| crystal | space group | system | theory | remark | result |
|---|---|---|---|---|---|
| Bi2Ta3S6 | P63/mcm | - | r2SCAN+rVV10 | - | cell volume per atom 22 Å³/atom |
| PtS2 | R-3m | at 300 K | r2SCAN+rVV10 | - | force from third-order IFCs as % of that from second-order IFCs at classical thermal displacements 13; percentage contribution of four-phonon processes to the scattering of heat-carrying phonons 6; Wigner coherence term as a percentage of total κL 0.00 |
| GeSn4SeTe4 | I4mm, No. 107 | - | r2SCAN+rVV10 | - | E_form -0.2 eV atom⁻¹ |
| UNi5Si3 | Pnma | - | DFT-r2SCAN | - | U 6d partial density of states at the Fermi level per eV per U atom 0.60; U 5f partial density of states at the Fermi level per eV per U atom 1.55; Ni 3d partial density of states at the Fermi level per eV per Ni atom 0.54; Si 3p partial density of states at the Fermi level per eV per Si atom 0.29 |
| BaCr2Se4 (barium chromium selenide) | Pmmn, No. 59 | - | r2SCAN+rVV10 | - | Ba 5p orbital occupancy per atom 6.0; Ba 5p-band center vs. VBM (occupied states) -13.20 eV; Cr 3d orbital occupancy per atom 4.7; Cr 3d-band center vs. VBM (occupied states) -2.09 eV; Se 4p orbital occupancy per atom 4.8; Se 4p-band center vs. VBM (occupied states) -2.63 eV |
| Hf2Nb3Ru intermetallic | P6_3/mmc, No. 194 | - | DFT-r2SCAN | - | C11 252 GPa; C12 116 GPa; C13 135 GPa; C33 287 GPa; C44 62.1 GPa |
| HfNbCN | R3m, No. 160 | - | DFT-r2SCAN | - | electronic DOS at the Fermi energy 0.33 per eV per atom |
| Pb4Hf3TiO12 (lead hafnium titanium oxide) | Pm, No. 6 | - | DFT-r2SCAN | - | bulk modulus 136 GPa |
| Sr2Sb2O2Te3 | C2/m, No. 12 | - | r2SCAN + spin-orbit coupling | The undoped crystal's own electrons and holes change the coefficient by 10 μV/K or more up to 10¹⁹ per cm³ at 600 K and up to 10¹⁹ at 900 K, and the second set's often at heavier doping and lower temperature too. Those values hang on the gap, and on giving electrons and holes the same relaxation time. r2SCAN usually makes a gap too narrow. HSE06 gives these bands a gap of 0.53 eV | ratio of electrical conductivity to relaxation time along the highest-conductivity axis at 300 K without doping 0.0083 ×10¹⁸ per Ω m s; ratio of electrical conductivity to relaxation time along the highest-conductivity axis at 600 K without doping 0.54 ×10¹⁸ per Ω m s; ratio of electrical conductivity to relaxation time along the highest-conductivity axis at 900 K without doping 2.9 ×10¹⁸ per Ω m s; second-largest principal value of intrinsic σ/τ at 300 K 0.0047 ×10¹⁸ per Ω m s; second-largest principal value of intrinsic σ/τ at 600 K 0.33 ×10¹⁸ per Ω m s; second-largest principal value of intrinsic σ/τ at 900 K 1.9 ×10¹⁸ per Ω m s |
| GdAlTeO6 | P-31c, No. 163 | - | DFT-r2SCAN | the magnetic order is undecided | magnetic moment 0.8 μB per atom |
| β-SnB4O7 | - | at 300 K | DFT-r2SCAN | - | lattice thermal conductivity (κl) along [100] 4.2 W/m·K; κL along b 8.3 W/m·K; κ_lat (c axis) 7.8 W/m·K |
| Lu2MoO6 | C2/c | - | DFT-HSE06 | - | aa component of the lattice thermal conductivity tensor at 300 K (phonon Boltzmann equation, DFT-HSE06) 2.46 W/m·K; BTE-calculated LTC along the b axis at 300 K using HSE06 2.04 W/m·K; phonon thermal conductivity along c at 300 K from Boltzmann transport calculations with the HSE06 hybrid functional 2.68 W/m·K; mean free path above which phonons carry half of the heat at 300 K (Boltzmann transport, HSE06) 20.8 nm; Tr(κL)/3 of the isotope-pure crystal at 300 K from the phonon Boltzmann equation with HSE06 2.33 W/m·K; relative contribution of four-phonon processes to the scattering of heat-carrying modes at 300 K, from the Boltzmann transport equation with HSE06 6.0 % |
| C30H22N4O8 | P-1, No. 2 | - | DFT-HSE06 | - | calculated Eg^dir 3.59 eV; calculated band gap in the presence of spin-orbit coupling 3.56 eV |
| Ti4C3Sb2 | P-3m1 | - | DFT-r2SCAN | - | E_form -0.8 eV atom⁻¹ |
| CdIn4Sb4S | R3m, No. 160 | - | the study of doping limits (r2SCAN+rVV10, against HSE06's band edges) | - | depth of the n-type pinning level below the bottom of the conduction band -0.17 eV; EF − EV at the p-type doping limit -0.33 eV; higher of the two doping limits, each measured into the gap from its band edge -0.17 eV |
| BaPbF6 (barium lead fluoride) | R-3, No. 148 | - | r2SCAN shifted to the HSE06 gap | - | ordinary refractive index at 589 nm 1.60; nc(589 nm) 1.65 |
| Ba2InO3Br | P4/nmm, No. 129 | +2% biaxial strain in the (001) plane | r2SCAN+D3(BJ) | - | minimum optical phonon frequency ω_min at the Γ point (imaginary modes negative) 38.69 1/cm; ε∞ (isotropic average) 4.029; isotropically averaged refractive index n(λ → ∞) 2.007 |
| Ga2AlN3 | Imm2 | interstitial N, in the growth that favours it most | r2SCAN with HSE06 band edges | - | formation energy in the +3 charge state with the Fermi level at the valence band maximum 3.42 eV; formation energy in the +2 charge state with the Fermi level at the valence band maximum 3.19 eV; formation energy in the +1 charge state with the Fermi level at the valence band maximum 3.60 eV; formation energy in the 0 charge state with the Fermi level at the valence band maximum 5.96 eV; formation energy in the -1 charge state with the Fermi level at the valence band maximum 8.60 eV |
| Sn2Ge9Si | P3m1, No. 156 | antimony substitutional on tin (site 1 of 2), 1 in 8 | DFT-PBEsol | doubtful | substitution energy 0.3 eV |
| Ba2BN2H | Pnma, No. 62 | - | DFT-HSE06 | - | calculated Eg^dir 3.42 eV; calculated band gap in the presence of spin-orbit coupling 3.42 eV |
| BeB2S4 | I-4, No. 82 | (101) face | DFT-r2SCAN | may be polar | surface formation energy 0.7 J/m2 |
| glassy Sn–In–O (25.5 at.% Sn, 9.4 at.% In and 65.1 at.% O) | - | - | r2SCAN+rVV10 | a learned potential made the glass | specific heat capacity in the harmonic approximation at 500 K 0.434 J/(g K); specific heat capacity in the harmonic approximation at 600 K 0.448 J/(g K) |
| Bi2FeO6 (bismuth iron oxide) | P4_2/mnm, No. 136 | - | r2SCAN+U | - | local magnetic moment on Fe 3.97 μB |
| CdIn2GeSbAs3 | Cm, No. 8 | +1.5% uniaxial strain along [010], other dimensions held | DFT-HSE06 | - | calculated Eg 0.2 eV |